[r2SCAN+rVV10] ScZr5Ru8Bi2 (No. 123): unit-cell volume = 273.4 Å³, number of formula units Z = 1